ScNi4Cu8 in I4/mmm; DFT (r2SCAN); ħω_p (intraband, unscreened) 4.03 eV; plasmonic quality factor −ε1/ε2 at 633 nm 0.25; fraction of incident sunlight absorbed by an opaque specimen 34 %; VLT (10 nm film) 21 %; bandwidth of hyperbolic dispersion 0.00 eV; average interband dielectric loss factor ε″ over the 800–2500 nm band 45
Sr3Pd2Sb3 in Cmcm; r2SCAN+rVV10; ħω_p (intraband, unscreened) 2.59 eV; lowest bare plasma energy over all polarisations 2.16 eV; energy of the lowest-lying plasmon 12.72 eV; fraction of incident sunlight absorbed by an opaque specimen 60 %; VLT (10 nm film) 39 %; bandwidth of hyperbolic dispersion 0.00 eV
ScHfPdPt in F-43m; DFT (r2SCAN); ħω_p (intraband, unscreened) 5.73 eV; energy of the lowest-lying plasmon 12.53 eV; plasmonic quality factor −ε1/ε2 at 633 nm 0.88; fraction of incident sunlight absorbed by an opaque specimen 37 %; VLT (10 nm film) 55 %; average interband dielectric loss factor ε″ over the 800–2500 nm band 24
LaMgAg2In2 in P-3m1; DFT (r2SCAN); ħω_p (intraband, unscreened) 4.73 eV; lowest bare plasma energy over all polarisations 4.27 eV; energy of the lowest-lying plasmon 11.09 eV; fraction of incident sunlight absorbed by an opaque specimen 40 %; VLT (10 nm film) 29 %; bandwidth of hyperbolic dispersion 0.00 eV
SmIr4B4 in P4_2/n; DFT (r2SCAN); ħω_p (intraband, unscreened) 2.46 eV; lowest bare plasma energy over all polarisations 1.69 eV; energy of the lowest-lying plasmon 20.82 eV; fraction of incident sunlight absorbed by an opaque specimen 51 %; VLT (10 nm film) 23 %; bandwidth of hyperbolic dispersion 0.00 eV
In2Se (indium(I) selenide) in P-3m1; r2SCAN+rVV10; ħω_p (intraband, unscreened) 5.10 eV; lowest bare plasma energy over all polarisations 4.80 eV; energy of the lowest-lying plasmon 12.81 eV; fraction of incident sunlight absorbed by an opaque specimen 43 %; VLT (10 nm film) 13 %; bandwidth of hyperbolic dispersion 0.00 eV
BaSr2LaRh in P4/mmm; DFT (r2SCAN); ħω_p (intraband, unscreened) 2.23 eV; plasmonic quality factor −ε1/ε2 at 633 nm 0.07; fraction of incident sunlight absorbed by an opaque specimen 46 %; VLT (10 nm film) 37 %; bandwidth of hyperbolic dispersion 0.00 eV
Pt9CuSb2 in P4/mmm; DFT (r2SCAN); ħω_p (intraband, unscreened) 2.47 eV; lowest bare plasma energy over all polarisations 2.17 eV; energy of the lowest-lying plasmon 19.83 eV; fraction of incident sunlight absorbed by an opaque specimen 38 %; VLT (10 nm film) 13 %; bandwidth of hyperbolic dispersion 0.00 eV
Sr2RuIrSi2 in P-4m2; DFT (r2SCAN); ħω_p (intraband, unscreened) 2.95 eV; lowest bare plasma energy over all polarisations 2.83 eV; energy of the lowest-lying plasmon 12.13 eV; fraction of incident sunlight absorbed by an opaque specimen 56 %; VLT (10 nm film) 46 %; bandwidth of hyperbolic dispersion 0.00 eV
Ti2TaB6 in P6/mmm; DFT (r2SCAN); ħω_p (intraband, unscreened) 6.41 eV; lowest bare plasma energy over all polarisations 6.36 eV; energy of the lowest-lying plasmon 23.61 eV; fraction of incident sunlight absorbed by an opaque specimen 40 %; VLT (10 nm film) 24 %; bandwidth of hyperbolic dispersion 0.00 eV
CaMgRhIn3 in Pmma; DFT (r2SCAN); ħω_p (intraband, unscreened) 3.89 eV; lowest bare plasma energy over all polarisations 3.18 eV; energy of the lowest-lying plasmon 12.41 eV; plasmonic quality factor −ε1/ε2 at 633 nm 0.02; fraction of incident sunlight absorbed by an opaque specimen 41 %; VLT (10 nm film) 18 %
LaCuZn3 in P6_3/mmc; DFT (r2SCAN); ħω_p (intraband, unscreened) 3.99 eV; lowest bare plasma energy over all polarisations 3.67 eV; energy of the lowest-lying plasmon 12.83 eV; plasmonic quality factor −ε1/ε2 at 633 nm 0.44; fraction of incident sunlight absorbed by an opaque specimen 36 %; VLT (10 nm film) 25 %
BaSrCa4 in F-43m; DFT (r2SCAN); ħω_p (intraband, unscreened) 0.99 eV; energy of the lowest-lying plasmon 3.68 eV; transparency bandwidth above the plasmon resonance 0.00 eV; plasmonic quality factor −ε1/ε2 at 633 nm 1.4; fraction of incident sunlight absorbed by an opaque specimen 31 %; VLT (10 nm film) 61 %
Ni2SnBi in Pmmn; DFT (r2SCAN); ħω_p (intraband, unscreened) 5.47 eV; lowest bare plasma energy over all polarisations 4.47 eV; energy of the lowest-lying plasmon 15.42 eV; plasmonic quality factor −ε1/ε2 at 633 nm 0.36; fraction of incident sunlight absorbed by an opaque specimen 35 %; VLT (10 nm film) 28 %
Mg2Zr3Ag2 in Cmmm; DFT (r2SCAN); ħω_p (intraband, unscreened) 3.72 eV; lowest bare plasma energy over all polarisations 2.61 eV; energy of the lowest-lying plasmon 12.12 eV; plasmonic quality factor −ε1/ε2 at 633 nm 0.64; fraction of incident sunlight absorbed by an opaque specimen 31 %; VLT (10 nm film) 21 %
NiIrCu2 in C2/m; DFT (r2SCAN); ħω_p (intraband, unscreened) 5.15 eV; lowest bare plasma energy over all polarisations 3.13 eV; energy of the lowest-lying plasmon 16.53 eV; plasmonic quality factor −ε1/ε2 at 633 nm 0.48; fraction of incident sunlight absorbed by an opaque specimen 30 %; VLT (10 nm film) 19 %